Calculated properties

At the r2SCAN+rVV10 and r2SCAN level, Ge4SeTe3 [R3m] shows a stiffness coefficient c11 of 95.1 GPa, a stiffness coefficient c12 of 21.4 GPa, a stiffness coefficient c13 of 24.4 GPa, a stiffness coefficient c33 of 38.9 GPa, a stiffness coefficient c44 of 35.3 GPa and a stiffness coefficient c14 of 21.4 GPa. According to r2SCAN, BMg8Pt4 [Fd-3m] has a stiffness coefficient c11 of 147 GPa, a stiffness coefficient c12 of 66.2 GPa and a stiffness coefficient c44 of 34.8 GPa. According to r2SCAN, La4InGe2 [I-42d] has a stiffness coefficient c11 of 80.6 GPa, a stiffness coefficient c12 of 28.0 GPa, a stiffness coefficient c13 of 28.3 GPa, a stiffness coefficient c33 of 97.5 GPa, a stiffness coefficient c44 of 19.8 GPa and a stiffness coefficient c66 of 4.9 GPa. According to r2SCAN+U, LiNi2O10P3 [P21/m] has a stiffness coefficient c46 of 8.0 GPa.